We ran r2SCAN+D4 on NaSr2O6I in R-3 (remark: doubtful) and found that its hole mass (harmonic mean over directions) is 2.559 m_e.

We ran r2SCAN on As1 Ba1 Cd1 F1 in P4/nmm, #129 (under uniaxial strain of +1.5% in the [001] direction) and found that its hole mass (harmonic mean over directions) is 0.423 m_e.

We ran optB88-vdW on C$_7$H$_5$Br$_2$NO$_2$ in P$\bar{1}$, #2 (under uniaxial strain of -3% in the [001] direction) and found that its hole mass (harmonic mean over directions) is 2.954 m_e.

When Be3 Hg1 S3 Te1 in P3m1, #156 is calculated with PBEsol, the hole mass (harmonic mean over directions) is 0.335 m_e.

We ran LDA on H3 Li1 O2 in C2/m, #12 (biaxial ε$_∥$ = -1.5%, (001) plane) (remark: doubtful) and found that its hole mass (harmonic mean over directions) is 2.671 m_e.

We ran r2SCAN on Al5 As1 Ga1 P5 in P3m1, #156 and found that its hole mass (harmonic mean over directions) is 0.394 m_e.

When ordered Mg$_{0.25}$Cd$_{0.75}$Se$_{0.25}$Te$_{0.75}$ in Amm2, #38 is calculated with r2SCAN, the hole mass (harmonic mean over directions) is 0.291 m_e.

When ordered Sn$_{0.5}$Si$_{0.25}$Ge$_{0.25}$O$_2$ in I$\bar{4}$m2, #119 is calculated with LDA, the hole mass (harmonic mean over directions) is 2.501 m_e, the shear modulus (Hill average) is 78.15 GPa, the Young's modulus (Hill average) is 207.7 GPa, the elastic constant C11 is 354.6 GPa and the elastic constant C12 is 69.59 GPa.

We ran PBEsol on Cs3 Nb1 Se3 Te1 in R3m, #160 and found that its hole mass (harmonic mean over directions) is 1.522 m_e, its shear modulus (Hill average) is 5.69 GPa, its Young's modulus (Hill average) is 14.89 GPa, its elastic constant C11 is 15.34 GPa, its elastic constant C12 is 7.95 GPa and its elastic constant C13 is 13.61 GPa.

We ran r2SCAN+D3(BJ)-ATM on ordered MgSn$_{0.5}$Ge$_{0.5}$O$_3$ in C2/m, #12 (remark: doubtful) and found that its hole mass (harmonic mean over directions) is 1.968 m_e.

We ran optB88-vdW on S10 Sn3 Zr2 in P$\bar{3}$m1, #164 and found that its hole mass (harmonic mean over directions) is 0.967 m_e.

We ran PBEsol on TlRbLi2TeSe in Pm and found that its hole mass (harmonic mean over directions) is 0.564 m_e.

When Ba4GeS5 in I4 is calculated with PBEsol (remark: doubtful), the hole mass (harmonic mean over directions) is 1.739 m_e.

When ordered Ca$_5$N$_2$Se$_{0.5}$S$_{1.5}$ in P1, #1 is calculated with HSE12s+SOC (remark: doubtful), the hole mass (harmonic mean over directions) is 0.752 m_e.

We ran r2SCAN+D4+SOC on C$_2$H$_{12}$In$_2$N$_2$ in P2$_1$/c, #14 (remark: doubtful) and found that its hole mass (harmonic mean over directions) is 1.897 m_e.

We ran r2SCAN+D3(BJ) on C$_5$H$_8$Te$_3$ in C2/c, #15 and found that its hole mass (harmonic mean over directions) is 1.237 m_e.

When ordered Mg$_{0.2}$Cd$_{0.8}$Se in I$\bar{4}$m2, #119 is calculated with MS2, the hole mass (harmonic mean over directions) is 0.315 m_e.

When Ba1 Si1 Te3 in C2/m, #12 is calculated with GLLB-SC, the hole mass (harmonic mean over directions) is 0.521 m_e.

When ordered In$_{0.25}$Al$_{0.25}$Ga$_{0.5}$Sb in I$\bar{4}$, #82 is calculated with r2SCAN, the hole mass (harmonic mean over directions) is 0.097 m_e, the highest zone-centre vibration of the computed cell is 301.0 cm⁻¹ and the energy of mixing from InAl3Sb4 and InGa3Sb4 in the I-42m structure is 1.470 meV/atom.

When F1 Nb1 O4 Zr1 in C2/m, #12 is calculated with LDA+U (remark: doubtful), the hole mass (harmonic mean over directions) is 4.059 m_e.

We ran PBEsol on Ba3Hf2ZrO9 in Cmmm (remark: doubtful) and found that its hole mass (harmonic mean over directions) is 1.232 m_e.

We ran LDA on ordered Cd$_{0.5}$Zn$_{0.5}$In$_2$O$_4$ in R3m, #160 (remark: doubtful) and found that its hole mass (harmonic mean over directions) is 1.406 m_e.

We ran optB88-vdW on C$_7$H$_6$N$_4$Se in P$\bar{1}$, #2 (remark: doubtful) and found that its hole mass (harmonic mean over directions) is 2.287 m_e.

We ran TASK on ordered Cs$_{0.5}$Na$_{1.5}$S in P$\bar{4}$m2, #115 and found that its hole mass (harmonic mean over directions) is 1.686 m_e.

When Al2 Cd2 Se3 Te2 in P$\bar{3}$m1, #164 is calculated with rVV10 (remark: doubtful: two programs disagree under rVV10), the hole mass (harmonic mean over directions) is 0.675 m_e.

When PbCd3SeTe3 in Pmm2 (-0.5% biaxial strain in the (001) plane) is calculated with HLE17 (remark: doubtful), the hole mass (harmonic mean over directions) is 1.955 m_e.

We ran PBEsol on Pb3ZrTi2O9 in P4/mmm (at 1.5 GPa) and found that its hole mass (harmonic mean over directions) is 0.418 m_e.

When Cu1 Li1 Na1 P1 S4 in I$\bar{4}$, #82 is calculated with WC (remark: doubtful: it relaxed to a cell whose proportions differ from the given one's by over 8%), the hole mass (harmonic mean over directions) is 1.375 m_e and the highest zone-centre vibration of the computed cell is 519.0 cm⁻¹.

When Cs2TlAlCl6 in Fm-3m (+1.5% biaxial strain in the (111) plane, other dimensions held) is calculated with PBEsol, the hole mass (harmonic mean over directions) is 1.304 m_e, the energy relative to the unstrained cell is 1.640 meV/atom and the mean in-plane stress, positive in tension is 0.674 GPa.

We ran HLE17 on SnB2TiO6 in R-3 and found that its hole mass (harmonic mean over directions) is 1.264 m_e.

When potassium metatantalate in Pnma, #62 (under 3 GPa) is calculated with GLLB-SC, the hole mass (harmonic mean over directions) is 2.256 m_e.

When InGa3TeSeS2 in Cm is calculated with rVV10 (remark: doubtful: the gap is so narrow that the bands may be inverted), the hole mass (harmonic mean over directions) is 0.197 m_e.